crystal; space group; functional; result
rhombohedral NaLi2NpI6; R3; r2SCAN+rVV10; "size of the spin moment per neptunium atom with spin-orbit interaction included 3.72 μB; net spin moment with SOC 3.88 μB per formula unit"
tetragonal Co8Sn; I4/mmm; r2SCAN; "size of the spin moment per cobalt atom with spin-orbit interaction included 1.90 μB; net spin moment with SOC 14.27 μB per formula unit"
Tl2Cu5Cm3S8; Cm; r2SCAN; abs(ms) on Cm (SOC) 6.44 μB
hexagonal Ni6ZnSb; P-6m2; r2SCAN; size of the spin moment per nickel atom with spin-orbit interaction included 0.27 μB
tetragonal TiCoPt2; P4/mmm; r2SCAN; size of the spin moment per cobalt atom with spin-orbit interaction included 1.73 μB
rhombohedral TaSeS; R3m; r2SCAN+rVV10; "size of the spin moment per tantalum atom with spin-orbit interaction included 0.28 μB; net spin moment with SOC 0.62 μB per formula unit"
Tl2U3NpO12; R-3m; r2SCAN+U; "size of the spin moment per neptunium atom with spin-orbit interaction included 2.45 μB; net spin moment with SOC 2.85 μB per formula unit"
cubic U3Pt3Sn4; I-43d; r2SCAN; size of the spin moment per uranium atom with spin-orbit interaction included 2.08 μB
CrAu7; Fm-3m; r2SCAN; "size of the spin moment per chromium atom with spin-orbit interaction included 3.84 μB; net spin moment with SOC 4.04 μB per formula unit"
rhombohedral MnIn2PaO6; R3; r2SCAN+U; "size of the spin moment per manganese atom with spin-orbit interaction included 4.27 μB; size of the spin moment per protactinium atom with spin-orbit interaction included 0.56 μB; net spin moment with SOC 5.71 μB per formula unit"
CrPt6Ga; P4/mmm; r2SCAN; "size of the spin moment per chromium atom with spin-orbit interaction included 3.12 μB; net spin moment with SOC 2.92 μB per formula unit"
monoclinic Fe2Pd4Pt3; C2/m; r2SCAN; "size of the spin moment per iron atom with spin-orbit interaction included 3.50 μB; size of the spin moment per palladium atom with spin-orbit interaction included 0.29 μB; size of the spin moment per platinum atom with spin-orbit interaction included 0.34 μB; net spin moment with SOC 8.88 μB per formula unit"
rhombohedral Cr4SnSe8; R-3m; r2SCAN; size of the spin moment per selenium atom with spin-orbit interaction included 0.16 μB
VAgSb; P4/nmm; r2SCAN; size of the spin moment per vanadium atom with spin-orbit interaction included 1.44 μB
monoclinic Tl3USn2Se6; C2/m; r2SCAN+rVV10; size of the spin moment per uranium atom with spin-orbit interaction included 1.26 μB
rhombohedral In2GaNpCl6; R3; r2SCAN+U; "size of the spin moment per neptunium atom with spin-orbit interaction included 3.56 μB; net spin moment with SOC 3.88 μB per formula unit"
trigonal RbPtTeO6; P312; r2SCAN; "size of the spin moment per platinum atom with spin-orbit interaction included 0.28 μB; net spin moment with SOC 0.93 μB per formula unit"
Ba3Sn2VO9; C2/m; r2SCAN+U; size of the spin moment per vanadium atom with spin-orbit interaction included 0.81 μB
tetragonal Sr2NiRh4Sb3; P-4m2; r2SCAN; "size of the spin moment per nickel atom with spin-orbit interaction included 0.77 μB; net spin moment with SOC 0.91 μB per formula unit"
monoclinic RbUBS4; P2_1/m; r2SCAN; "size of the spin moment per uranium atom with spin-orbit interaction included 1.82 μB; net spin moment with SOC 1.91 μB per formula unit"
trigonal SnV2O6; P-31m; r2SCAN; "size of the spin moment per vanadium atom with spin-orbit interaction included 0.77 μB; net spin moment with SOC 2.00 μB per formula unit"
monoclinic CsTlVCl6; C2; r2SCAN+U+rVV10; "size of the spin moment per vanadium atom with spin-orbit interaction included 1.02 μB; net spin moment with SOC 1.00 μB per formula unit"
tetragonal CoPt9In2; P4/mmm; r2SCAN; "size of the spin moment per cobalt atom with spin-orbit interaction included 2.37 μB; net spin moment with SOC 3.34 μB per formula unit"
trigonal CsInUBr6; P-31c; r2SCAN+U; "size of the spin moment per uranium atom with spin-orbit interaction included 1.86 μB; net spin moment with SOC 1.90 μB per formula unit"